Simulation summary

| Formula | Space group | Theory | Result |
|---|---|---|---|
| monoclinic Fe2RuPdP4 | Pm | r2SCAN+rVV10 | volume per atom 12.6 Å^3/atom |
| BaPdSn | P63/mmc | DFT-PBEsol | lowest zone-center optical phonon frequency (negative if imaginary) 47.64 cm-1; phonon-limited basal-plane resistivity at 300 K 55.06 micro-ohm cm; c-axis electron-phonon resistivity at 300 K 201.8 micro-ohm cm; e-ph coupling constant 0.880; mean free path of electrons at 300 K 2.368 nm |